Hf3In2C2 (space group R-3m) was studied in r2SCAN meta-GGA, where its unit cell volume (hexagonal axes, Z = 3) equals 361.0 Å³ and its volume per atom equals 17.19 Å³. P5Sc4V (space group Immm, orthorhombic) was studied in SevenNet-l3i5 (machine-learned potential), where its conventional cell volume (20 atoms) equals 359.3 Å³. Within DFT (PBEsol), Ag2AlLa8 (space group C2/m, monoclinic) is found to have a unit cell volume (Z = 2) of 658.6 Å³ and a volume per atom of 29.94 Å³. Within r2SCAN+U, BaCdO2 (space group P-4m2, tetragonal) is found to have a unit cell volume (4 atoms) of 72.00 Å³. Within PET-OMAD-S+D3(BJ) (machine-learned potential), Hf3S8Zr (space group R-3m, rhombohedral) is found to have a conventional cell volume (hexagonal axes) of 748.8 Å³ and a number of formula units Z of 3. AsBGaSb (space group Cc, monoclinic) was studied in HISS, where its unit cell volume (Z = 4) equals 316.2 Å³ and its volume per atom equals 19.76 Å³. C2Ge3Si7 (space group Cm) was studied in DFT (PBEsol), where its volume of the unit cell (24 atoms) equals 418.5 Å³ and its volume per atom equals 17.44 Å³. GePb3C6 (space group Cm) was studied in PET-MAD-S 1.6 (machine-learned potential), where its conventional cell volume (Z = 2) equals 340.1 Å³. Within DFT (PBE), orthorhombic tridymite (silicon(IV) oxide) (space group C222_1, orthorhombic) is found to have a cell volume of 377.1 Å³ and a number of atoms in the cell of 24. Hf3TiC2N2 (space group P-6m2) was studied in vdW-DF-cx, where its cell volume (8 atoms) equals 91.45 Å³. Au2Ca2O3 (space group Pmm2, orthorhombic) was studied in r2SCAN meta-GGA, where its volume of the unit cell (70 atoms) equals 1044 Å³. LiYVO4 (space group P4/nmm) was studied in PBE+U, where its unit cell volume (Z = 2) equals 166.3 Å³ and its volume per atom equals 11.88 Å³.